* Ni2B6O11 (P3121, No. 152): r2SCAN+U enthalpy of formation -2.34 eV per atom